First-principles data

mullite-type Bi2Al4O9(010)/cubic ScPdSb(110) junction by r2SCAN+rVV10 => interfacial work of separation 0.72 J m⁻², shortest nearest-neighbor distance across the interface 1.87 Å, interface dipole (ID) -0.09 eV
fcc Rh(100)/orthorhombic SrHfO3(010) junction by r2SCAN+rVV10 (remark: this method failed a lab check: work of separation) => interfacial work of separation 1.82 J m⁻²
rhombohedral Pt3Te4(0001)/hexagonal WN(10-10) junction by r2SCAN+rVV10 => interfacial work of separation 0.48 J m⁻², shortest nearest-neighbor distance across the interface 3.05 Å, work function of the film minus that of the substrate -0.30 eV
hexagonal WN(0001)/cubic GaP(111)B junction by r2SCAN+rVV10 (remark: this method failed a lab check: work of separation) => interfacial work of separation 3.69 J m⁻²
R-3m Sb2Te3(0001) on Ibam SiS2(100) by r2SCAN+rVV10 => interfacial work of separation 0.14 J m⁻², shortest nearest-neighbor distance across the interface 3.76 Å, interface dipole (ID) 0.06 eV
Pmmn CuTe(001) on Cmcm TiSi2(010) by r2SCAN+rVV10 => interfacial work of separation 1.14 J m⁻², shortest nearest-neighbor distance across the interface 2.69 Å, work function of the film minus that of the substrate 0.80 eV
monoclinic Ta2Te3(20-1)/cubic HfO2(110) junction by r2SCAN+rVV10 (remark: this method failed a lab check: work of separation) => interfacial work of separation 0.43 J m⁻²
Im-3m K(110) on Cmcm CaPtO3(110) by r2SCAN+rVV10 (remark: this method failed a lab check: work of separation) => interfacial work of separation 2.09 J m⁻²
HfO2(011) (Pbca)/orthorhombic CaNb2O4(010) junction by r2SCAN+rVV10 => interfacial work of separation 1.82 J m⁻², shortest nearest-neighbor distance across the interface 2.17 Å, interface dipole (ID) 0.98 eV
Fm-3m BaF2(110) on Pnma YAlO3(100), fit 2 by r2SCAN+rVV10 => interfacial work of separation 0.880 J m⁻², shortest nearest-neighbor distance across the interface 1.89 Å, interface dipole (ID) -2.95 eV
rhombohedral Bi2Te3(0001)/trigonal ZrS2(0001) junction by r2SCAN+rVV10 => interfacial work of separation 0.250 J m⁻², shortest nearest-neighbor distance across the interface 3.55 Å, interface dipole (ID) -0.486 eV
hexagonal Co(10-11)/tetragonal Cu2HgSiTe4(110) junction by r2SCAN+rVV10 (remark: this method failed a lab check: work of separation) => interfacial work of separation 1.79 J m⁻²
tetragonal Ba2HfS4(001)/tetragonal AlInP2(001) [zincblende (100)] junction by r2SCAN+rVV10 => interfacial work of separation 0.62 J m⁻², shortest nearest-neighbor distance across the interface 2.55 Å, interface dipole (ID) -1.55 eV
Pnma LaLuO3(001) on F-43m ScNiSb(110) by r2SCAN+rVV10 => interfacial work of separation 2.15 J m⁻², shortest nearest-neighbor distance across the interface 1.95 Å, interface dipole (ID) -1.22 eV
hexagonal Mg(0001)/hexagonal LiPd(10-11) junction by r2SCAN+rVV10 => interfacial work of separation 2.05 J m⁻², shortest nearest-neighbor distance across the interface 2.60 Å, work function of the film minus that of the substrate 0.140 eV
tetragonal GeO2(100)/cubic BaS(100) junction by r2SCAN+rVV10 => interfacial work of separation 0.598 J m⁻², shortest nearest-neighbor distance across the interface 2.74 Å, interface dipole (ID) 1.62 eV
cubic GaN(110)/tetragonal BaTiO3(110) junction by r2SCAN+rVV10 => interfacial work of separation 1.31 J m⁻², shortest nearest-neighbor distance across the interface 1.91 Å, interface dipole (ID) 1.42 eV
P63/mmc Ti(10-10) on I4/mmm Ca4Bi2O(001) by r2SCAN+rVV10 (remark: this method failed a lab check: work of separation) => interfacial work of separation 1.78 J m⁻²
I4/mcm Ta2Si(101) on Fm-3m Al(100), fit 4 by r2SCAN+rVV10 => interfacial work of separation 3.36 J m⁻², shortest nearest-neighbor distance across the interface 2.44 Å, work function of the film minus that of the substrate -0.261 eV
R-3m RbLuSe2(10-11) on I-42d CuGaSe2(110), fit 2 by r2SCAN+rVV10 => interfacial work of separation 0.342 J m⁻², shortest nearest-neighbor distance across the interface 2.42 Å, interface dipole (ID) -1.41 eV
Pt(111) on LaInO3(100) (orthorhombic perovskite structure) by r2SCAN+rVV10 (remark: this method failed a lab check: a work of adhesion's change between two substrates) => interfacial work of separation 1.69 J m⁻², Wad (capped at 2γ_metal) 1.69 J m⁻², equilibrium contact angle 101 °
rhombohedral LiPb(10-11)/tetragonal YB4(001) junction by r2SCAN+rVV10 => interfacial work of separation 2.77 J m⁻², shortest nearest-neighbor distance across the interface 2.34 Å, work function of the film minus that of the substrate -1.89 eV
Fm-3m Al(110) on Pm-3m Ti3InN(110), fit 4 by r2SCAN+rVV10 => interfacial work of separation 3.58 J m⁻², shortest nearest-neighbor distance across the interface 2.63 Å, work function of the film minus that of the substrate 0.653 eV
orthorhombic Ag2BaSnS4(001)/cubic C(100) junction by r2SCAN+rVV10 => interfacial work of separation 1.36 J m⁻², shortest nearest-neighbor distance across the interface 1.81 Å, interface dipole (ID) -0.588 eV